Computed values

At the r2SCAN+rVV10 level, P-3m1 TiTe2(0001) on Fm-3m Li2S(110) shows a shortest distance across of 3.15 Å and an interface dipole of 0.0849 eV.
At the r2SCAN+rVV10 level, the Mg(0001)/RbI(100) interface, lattice match 2 shows a shortest distance across of 3.31 Å and an interface dipole of 0.689 eV.
According to r2SCAN+rVV10, the PdF4(100)/SnO2(101) interface has a shortest distance across of 1.90 Å.
At the r2SCAN+rVV10 level, P6/mmm NbAu2(10-10) on P-1 CaGe2O5(010) shows a shortest distance across of 1.88 Å and an interface dipole of -1.21 eV.
According to r2SCAN+rVV10, the Pd(100)/ScNiBi(100) interface has a shortest distance across of 2.45 Å and an interface dipole of 1.42 eV.
According to r2SCAN+rVV10, the Ta(100)/GeSe(100) interface has a shortest distance across of 2.48 Å and an interface dipole of 0.283 eV.
According to r2SCAN+rVV10, Pnma SrRuO3(010) on C2/c Ba2ZnO3(001) has a shortest distance across of 1.90 Å and an interface dipole of 2.66 eV.
At the r2SCAN+rVV10 level, the CaIn2P2(0001)/Ge(111) interface shows a shortest distance across of 2.62 Å.
At the r2SCAN+rVV10 level, the CuSe2(010)/KLaO2(10-14) interface shows a shortest distance across of 1.92 Å and an interface dipole of 2.20 eV.
According to r2SCAN+rVV10, the W2C(101)/Ge2Sb2Te5(0001) interface has a shortest distance across of 2.67 Å and an interface dipole of -0.438 eV.
According to r2SCAN+rVV10, P63/mmc Zn(0001) on Pn-3m Ag2O(110) has a shortest distance across of 1.91 Å and an interface dipole of 0.23 eV.
At the r2SCAN+rVV10 level, the HoS(100)/RbHoS2(10-11) interface shows a shortest distance across of 2.78 Å and an interface dipole of 0.67 eV.